Calculated properties

Experimentally, Nb3Sn (Pm-3n) has a Sommerfeld coefficient of 54 mJ/(mol K²) (0 K, sintered powder, in 52 kG field). With PBEsol with the coupling to phonons, we obtain for A15 Nb3Sn (space group Pm-3n) a linear specific heat coefficient of 82.33 mJ/(mol K²).